Task: estimate the r²SCAN+rVV10 result for Ca2 Ge1 S4 (space group Pnma, no. 62).
Answer: heat capacity at constant volume (50 K) 37.8 J/(mol K), heat capacity at constant volume (100 K) 89.6 J/(mol K), heat capacity at constant volume (200 K) 140.0 J/(mol K), heat capacity at constant volume (298 K) 157.5 J/(mol K), heat capacity at constant volume (600 K) 170.1 J/(mol K) and heat capacity at constant volume (1000 K) 172.9 J/(mol K)

Task: estimate the r2SCAN meta-GGA result for filled skutterudite SrRu4Sb12.
Answer: heat capacity at constant volume (50 K) 155 J/(mol K), heat capacity at constant volume (100 K) 306 J/(mol K), heat capacity at constant volume (200 K) 388 J/(mol K), heat capacity at constant volume (298 K) 408 J/(mol K), heat capacity at constant volume (600 K) 420 J/(mol K) and heat capacity at constant volume (1000 K) 423 J/(mol K)

Task: estimate the r2SCAN meta-GGA result for Al1 Cu1 Ge1 S4 (space group I-4, no. 82).
Answer: heat capacity at constant volume (50 K) 35.7 J/(mol K), heat capacity at constant volume (100 K) 80.5 J/(mol K), heat capacity at constant volume (200 K) 131.6 J/(mol K), heat capacity at constant volume (298 K) 151.9 J/(mol K), heat capacity at constant volume (600 K) 168.7 J/(mol K) and heat capacity at constant volume (1000 K) 172.2 J/(mol K)

Q: What does r²SCAN+rVV10 give for ordered BaSe0.5S0.5 (space group Pmmn, no. 59)?
A: The heat capacity at constant volume (50 K) is 23.4 J/(mol K), the heat capacity at constant volume (100 K) is 39.4 J/(mol K), the heat capacity at constant volume (200 K) is 46.8 J/(mol K), the heat capacity at constant volume (298 K) is 48.4 J/(mol K), the heat capacity at constant volume (600 K) is 49.6 J/(mol K) and the heat capacity at constant volume (1000 K) is 49.8 J/(mol K).

Task: estimate the r²SCAN+U result for Co2 O5 P1 (space group C2/c, no. 15).
Answer: heat capacity at constant volume (50 K) 16.0 J/(mol K), heat capacity at constant volume (100 K) 53.6 J/(mol K), heat capacity at constant volume (200 K) 108.0 J/(mol K), heat capacity at constant volume (298 K) 138.4 J/(mol K), heat capacity at constant volume (600 K) 176.8 J/(mol K) and heat capacity at constant volume (1000 K) 190.4 J/(mol K)

Q: What does r2SCAN meta-GGA give for Co1 In5 Tm1 (space group P4/mmm, no. 123)?
A: The heat capacity at constant volume (50 K) is 79.8 J/(mol K), the heat capacity at constant volume (100 K) is 137.2 J/(mol K), the heat capacity at constant volume (200 K) is 163.8 J/(mol K), the heat capacity at constant volume (298 K) is 169.4 J/(mol K), the heat capacity at constant volume (600 K) is 173.6 J/(mol K) and the heat capacity at constant volume (1000 K) is 174.3 J/(mol K).

Task: estimate the r2SCAN meta-GGA result for Ag1 B2 O6 Sr2 (space group C2/m, no. 12).
Answer: heat capacity at constant volume (50 K) 43 J/(mol K), heat capacity at constant volume (100 K) 100 J/(mol K), heat capacity at constant volume (200 K) 160 J/(mol K), heat capacity at constant volume (298 K) 192 J/(mol K), heat capacity at constant volume (600 K) 240 J/(mol K) and heat capacity at constant volume (1000 K) 260 J/(mol K)

Q: What does r2SCAN meta-GGA give for CuTaS3 (space group Pnma)?
A: The heat capacity at constant volume (50 K) is 27.0 J/(mol K), the heat capacity at constant volume (100 K) is 61.0 J/(mol K), the heat capacity at constant volume (200 K) is 98.5 J/(mol K), the heat capacity at constant volume (298 K) is 111.0 J/(mol K), the heat capacity at constant volume (600 K) is 121.0 J/(mol K) and the heat capacity at constant volume (1000 K) is 123.5 J/(mol K).

Task: estimate the r2SCAN meta-GGA result for gold(I) sulfide (Au2S) (space group Pn-3m, no. 224).
Answer: heat capacity at constant volume (50 K) 37.8 J/(mol K), heat capacity at constant volume (100 K) 48.9 J/(mol K), heat capacity at constant volume (200 K) 62.4 J/(mol K), heat capacity at constant volume (298 K) 68.1 J/(mol K), heat capacity at constant volume (600 K) 72.9 J/(mol K) and heat capacity at constant volume (1000 K) 74.1 J/(mol K)

Task: estimate the r2SCAN meta-GGA result for O8 Ti3 Zn2 (space group P4_332, no. 212).
Answer: heat capacity at constant volume (50 K) 29 J/(mol K), heat capacity at constant volume (100 K) 90 J/(mol K), heat capacity at constant volume (200 K) 187 J/(mol K), heat capacity at constant volume (298 K) 242 J/(mol K), heat capacity at constant volume (600 K) 299 J/(mol K) and heat capacity at constant volume (1000 K) 315 J/(mol K)

Q: What does r2SCAN meta-GGA give for Rb2Sn2O3 (space group R-3m)?
A: The heat capacity at constant volume (50 K) is 65.8 J/(mol K), the heat capacity at constant volume (100 K) is 109.2 J/(mol K), the heat capacity at constant volume (200 K) is 142.1 J/(mol K), the heat capacity at constant volume (298 K) is 155.4 J/(mol K), the heat capacity at constant volume (600 K) is 168.7 J/(mol K) and the heat capacity at constant volume (1000 K) is 172.2 J/(mol K).

Task: estimate the r2SCAN meta-GGA result for orthorhombic silver indium sulfide (AgInS2).
Answer: heat capacity at constant volume (50 K) 37.6 J/(mol K), heat capacity at constant volume (100 K) 62.0 J/(mol K), heat capacity at constant volume (200 K) 85.2 J/(mol K), heat capacity at constant volume (298 K) 92.4 J/(mol K), heat capacity at constant volume (600 K) 98.0 J/(mol K) and heat capacity at constant volume (1000 K) 99.2 J/(mol K)